Calculated properties

* CsPbBi (Imm2): r²SCAN total magnetic moment per formula unit 0.00 μB
* Ti8Si (I4/mmm): r²SCAN net moment 0.00 μB/formula unit
* Er₂Ba₂Se₃S₂ (Cmc2₁): GGA-PBE (remark: 4f moments left out) total magnetic moment 0.00 μB/formula unit
* tetrataenite (NiFe): GGA-PBE net moment per formula unit 3.16 μB